Ag$_{4}$SeF$_{2}$ (space group I4/mmm, #139) / LDA / V/N: 19.3 A^3/atom
ordered HgSe$_{0.8}$Te$_{0.2}$ (space group R$\bar{3}$m, #166) / HISS (remark: doubtful) / N(E) within ~0.2 eV of E$_{F}$: 0.274 states/eV per atom
T′-La2CuO4 (space group I4/mmm) / PBEsol+SOC (remark: doubtful: the average over energy may be far from the value at the Fermi level itself, and can even change the other way) / N(E) within ~0.2 eV of E$_{F}$: 0.137 states/eV per atom
Be$_{2}$AmSi$_{2}$O$_{7}$ (space group Pmn2$_{1}$, #31) / r2SCAN / E$_{f}$: -3.03 eV atom⁻¹
HoVO4 (space group I41/a) / r2SCAN / elastic stiffness constant C$_{11}$: 272 GPa / elastic stiffness constant C$_{12}$: 134 GPa / elastic stiffness constant C$_{13}$: 108 GPa / elastic stiffness constant C$_{33}$: 236 GPa / elastic stiffness constant C$_{44}$: 63.8 GPa / elastic stiffness constant C$_{66}$: 78.8 GPa
Ni$_{2}$Pt$_{3}$ (space group R$\bar{3}$m, #166) / r2SCAN / V$_{zz}$ at the Ni nucleus: -2.10 ×10²¹ V/m² / EFG asymmetry parameter η at the Ni site: 0.00 / absolute value of the nuclear quadrupole coupling constant of nickel: 8.22 MHz / frequency of the uppermost Ni NQR line: 4.11 MHz
BaZrGe$_{3}$O$_{9}$ (space group P$\bar{6}$c2, #188) / r2SCAN / position of the strongest Raman peak: 506 cm⁻¹ / area percentage of the strongest Raman peak: 23 / differential Raman cross section per unit volume of the strongest line: 82 ×10⁻⁹ per cm per sr / combined scattering efficiency of all Raman-active modes: 350 ×10⁻⁹ per cm per sr / average high-frequency dielectric constant ε$_{∞}$: 3.11
Ba$_{7}$Nb$_{4}$MoO$_{20}$ (space group P3m1, #156) / r2SCAN / electronic dielectric permittivity ε$_{el}$ (r2SCAN meta-GGA): 4.13
Tl$_{3}$La$_{2}$AcS$_{6}$ (space group C2/m, #12) / r2SCAN+rVV10 / m*$_{DOS}$ (electrons): 4.9 m0 / electron effective density of states (Nc) at 300 K: 2.7e+20 per cm³ / energy offset of the second conduction band from the first: 0.00 eV / hole effective mass m$_{h}$*: 0.45 m0 / hole density-of-states effective mass: 0.45 m0 / effective density of states in the valence band at 300 K: 7.6e+18 per cm³
AgCuAl$_{2}$Se$_{4}$ (space group I$\bar{4}$2m, #121) / r2SCAN / root-mean-square displacement of Ag along one axis at 298 K: 0.160 Å / root-mean-square displacement of Cu along one axis at 298 K: 0.142 Å / root-mean-square displacement of Al along one axis at 298 K: 0.103 Å / root-mean-square displacement of Se along one axis at 298 K: 0.106 Å
alpha-NaFeO2 (space group R-3m) / r2SCAN+U / m*$_{DOS}$ (electrons): 8.2 m0 / electron effective density of states (Nc) at 300 K: 5.9e+20 per cm³ / energy separation to the next conduction band of the same spin: 0.80 eV / hole effective mass m$_{h}$*: 3.1 m0 / hole density-of-states effective mass: 6.6 m0 / effective density of states in the valence band at 300 K: 4.2e+20 per cm³
ScHBrI (space group P3m1, #156) / r2SCAN+D3(BJ) / electron effective mass m*: 2.38 m0
ordered ZrS$_{0.5}$Se$_{0.5}$Te (space group P3m1, #156), under 0.5 GPa / rVV10 (remark: without LO-TO splitting) / top zone-centre optical mode: 276 cm⁻¹
B5O3N3 (space group Ama2) / r2SCAN / K$_{0}$: 85 GPa
Y$_{2}$PtZn (space group Fm$\bar{3}$m, #225) / r2SCAN / theoretical electronic band gap E$_{g}$ with SOC included: 0.00 eV
Sc3Ni4Al2 (space group C2/m) / r2SCAN / ε″ (interband, 0.5 eV): 82 / ε″ (interband, 0.75 eV): 38 / ε″ (interband, 1 eV): 27 / ε″ (interband, 1.25 eV): 21 / ε″ (interband, 1.5 eV): 19 / ε″ (interband, 2 eV): 18